| Compound | Symmetry | Case | observed | Method | Remark | Result |
|---|---|---|---|---|---|---|
| RuAgZnSn | F-43m | in the RuRhZnSn lattice | - | MACE-MPA-0 (machine-learned potential) | - | softest optical mode frequency at q = 0 (negative if unstable) 141.6 cm-1 |
| La4GeS3 | R-3m | - | - | r2SCAN+rVV10 | - | partial DOS of La 5d states at EF per eV and La atom 0.44; partial DOS of La 4f states at EF per eV and La atom 0.095; partial DOS of Ge 4s states at EF per eV and Ge atom 0.001; partial DOS of Ge 4p states at EF per eV and Ge atom 0.16; partial DOS of S 3p states at EF per eV and S atom 0.045 |
| Li8PbO6 | R-3 | N on O's site, in the growth that favours it most | - | r2SCAN with HSE06 band edges | further charges may be stable | E_f(q = +3, EF = E_VBM) 1.86 eV; E_f(q = +1, EF = E_VBM) 3.49 eV; E_f(q = 0, EF = E_VBM) 4.81 eV; E_f(q = -1, EF = E_VBM) 7.31 eV |
| ScZr2NiCu2Al3 | Amm2 | - | - | DFT-r2SCAN | - | lightness (L*) 77; CIE a* 1; CIELAB b* 0.00; chroma (C*ab) 1 |
| Ca5Cu2Ir2O12 | P1 | - | - | DFT-r2SCAN | - | energy above the hull (EAH) 91 meV atom⁻¹; crystal binding energy relative to isolated atoms 5.13 eV/atom; density ρ 5.59 g/cc; heat of formation with spin-orbit effects included -1.968 eV/atom; binding energy per atom relative to free atoms (SOC included) 5.07 eV/atom |
| NaF (100) [Fm-3m] on a PdS (001) [P42/m] substrate | - | - | - | r2SCAN+rVV10 | - | ideal work of separation 0.358 J m-2; minimum atom–atom distance between film and substrate 2.10 Å; interface dipole -1.22 eV |
| LuAuF6 | R-3 | - | - | DFT-PBEsol | doubtful | electronic DOS in a window of about ±0.2 eV centered on the Fermi energy 0.813 states/eV per atom |
| Cu2ZnSnS4 (100) [I-4] on a Ta3N5 (110) [Cmcm] substrate | - | - | - | r2SCAN+rVV10 | - | ideal work of separation 0.774 J m-2; minimum atom–atom distance between film and substrate 1.72 Å; interface dipole 0.667 eV |
| Sr3ScSn6 | R-3c | - | - | DFT-r2SCAN | - | plasma energy 2.12 eV; r.m.s. Fermi speed 3.04 ×10⁵ m/s; product of resistivity and mean free path 36.5 ×10⁻¹⁶ Ω m²; lowest free-carrier plasma energy 1.84 eV; maximum plasma energy ħω_p 2.25 eV; resistivity–mean free path product along the best axis 33.7 ×10⁻¹⁶ Ω m² |
| Li2AgPSe4 | I-42m | - | - | DFT-PBEsol | - | C33 38.09 GPa; C44 8.78 GPa; largest normal-mode wavenumber at the simulation cell's Brillouin-zone center 418.0 cm-1; isotropic Poisson ratio (VRH) 0.379; polycrystalline longitudinal elastic wave velocity vl 3.373 km s⁻¹; transverse elastic wave velocity in the polycrystal 1.490 km s⁻¹ |
| V2FeRuAs2 | Pm | - | - | DFT-HSE06 | - | theoretical minimum direct band gap 1.22 eV; theoretical band gap in the presence of spin-orbit coupling 1.22 eV |
| TaNiCu | P-6m2 | - | - | DFT-r2SCAN | - | avg. Bader vol. (Ta) 13.9 Å3; avg. Bader vol. (Ni) 13.0 Å3; avg. Bader vol. (Cu) 12.5 Å3 |
| La2Mg2Co | P4/mmm | - | - | DFT-r2SCAN | - | partial DOS of La 5d states at EF per eV and La atom 1.03; partial DOS of La 4f states at EF per eV and La atom 0.10; partial DOS of Co 3d states at EF per eV and Co atom 0.37 |
| amorphous Si54Y34Al12 oxynitride with 27% N | - | - | - | a learned potential | - | density ρ 3.655 g/cc; number of atoms per unit volume 77.461 atoms/nm³; average coordination number of the cations 4.922 |
| CdMn2(P2O7)2 | P-1 | - | - | DFT-HSE06 | - | highest Mn on-site moment magnitude within atom-centered spheres 3.29 Bohr magnetons |
| cubic ZrO2 | Fm-3m | - | density 5.89 g/cm³ (cubic, single crystal); ZrO2 (phase not stated): cohesive energy 7.6 eV per atom | DFT-r2SCAN | - | energy above the hull (EAH) 56 meV atom⁻¹; crystal binding energy relative to isolated atoms 7.48 eV/atom; density ρ 6.21 g/cc |
| Sc2HfNiIr2Al3 | Amm2 | - | - | DFT-r2SCAN | - | electric field gradient (EFG) Vzz at nickel nuclei 2.79 ×10²¹ V/m²; (Vxx − Vyy)/Vzz at the Ni site 0.40; magnitude of e²qQ/h at the Ni site 10.9 MHz; highest NQR transition frequency for Ni 5.62 MHz |
| ordered Ga0.75Al0.25Se0.75S0.25 | P3m1 | - | - | HSE06+D3 | - | average volume per atom 24.3 Å3/atom |
| LiCa2PuO6 | P21/c | - | - | DFT-r2SCAN | - | modulus of the Pu atomic spin moment with SO coupling 1.06 Bohr magnetons; net μ_spin (SOC) 0.97 μB per formula unit |
| SrVTeO6 | P-31c | - | - | DFT-r2SCAN | - | electric field gradient (EFG) Vzz at strontium nuclei -2.68 ×10²¹ V/m²; (Vxx − Vyy)/Vzz at the Sr site 0.09; magnitude of e²qQ/h at the Sr site 19.8 MHz; highest NQR transition frequency for Sr 3.29 MHz; electric field gradient (EFG) Vzz at vanadium nuclei -9.87 ×10²¹ V/m²; (Vxx − Vyy)/Vzz at the V site 0.19 |
| Ti2MnFePt2Ga2 | P-4m2 | - | - | DFT-PBEsol | - | electronic DOS in a window of about ±0.4 eV centered on the Fermi energy 0.437 states/eV per atom; electron spin polarization in an energy window around EF 18.89 %; largest atomic spin magnetic moment 1.362 Bohr magnetons |
| Al2(CN2)3 | R-3c | - | - | DFT-r2SCAN | - | magnetization M 0.00 μ_B/atom |
| CaMnSiO4 | Cmcm | - | CaMnSiO4 (glaucochroite, olivine type, Pnma): refractive index 1.736 (at 589 nm, greatest principal value, synthetic), size of the birefringence 0.051 (at 589 nm, natural mineral) | r2SCAN+U shifted to the HSE06 gap | - | refractive index extrapolated to infinite wavelength 1.75; high-frequency dielectric constant 3.05; refractive index at 589 nm 1.77; Δn (long-wavelength limit) 0.035; birefringence Δn at 589 nm 0.036; Abbe value 47 |
| MgZn3Al3 | P63/m | - | - | DFT-r2SCAN | - | electric field gradient (EFG) Vzz at magnesium nuclei -0.36 ×10²¹ V/m²; (Vxx − Vyy)/Vzz at the Mg site 0.00; magnitude of e²qQ/h at the Mg site 1.74 MHz; highest NQR transition frequency for Mg 0.521 MHz; electric field gradient (EFG) Vzz at zinc nuclei 2.33 ×10²¹ V/m²; (Vxx − Vyy)/Vzz at the Zn site 0.38 |
| Cu2ZnSnSe2S2 | P-421m | 2:2 superlattice | - | PET-OMAD-S (machine-learned potential) | - | average κL at room temperature 6.660 W/(m·K); lattice thermal conductivity perpendicular to the c axis at room temperature 7.230 W/(m·K); c-axis component of the lattice thermal conductivity tensor at room temperature 5.519 W/(m·K); average κL at room temperature (isotopically pure) 6.759 W/(m·K) |
| RbRuF6 | R-3m | - | - | AM05 | doubtful: it includes the strain energy of another functional's geometry | formation energy from the elements -2.11 eV/atom |
| LaPdIn | P-62m | - | - | DFT-r2SCAN | - | Δa/a0 in percent at a ΔV/V0 of 1% 0.37; linear strain along c (%) per 1% increase in volume 0.26 |
| MgC2S2O6F6(0001) surface | R-3 | - | - | band alignment in G0W0 (on r2SCAN's bands) | - | surface IP (G0W0) 10.75 eV; surface EA (G0W0) -0.52 eV |
| Zr2RuPdBi2 | I-42d | - | - | DFT-r2SCAN | - | avg. on-site spring constant k of Zr 150 N/m; avg. on-site spring constant k of Ru 182 N/m; avg. on-site spring constant k of Pd 140 N/m; avg. on-site spring constant k of Bi 164 N/m |
| Pr2PdO4 | Cmce | - | - | DFT-r2SCAN | - | density ρ 7.26 g/cc; energy above the lowest-energy combination of other phases 22 meV atom⁻¹ |
| H-type La2Si2O7 | P-1 | - | - | DFT-r2SCAN | - | avg. on-site spring constant k of La 183 N/m; avg. on-site spring constant k of Si 742 N/m; avg. on-site spring constant k of O 281 N/m |
| Sr2CoSbO6 | C2/m | - | - | r2SCAN+U | - | energy above the hull (EAH) 5 meV atom⁻¹; density ρ 6.06 g/cc; heat of formation with spin-orbit effects included -2.284 eV/atom |